First-principles data

r²SCAN predicts that Mg₃Ag₇Ga₂ [#139] has a unit cell volume of 412.3 Å³ and a number of atoms in the cell of 24.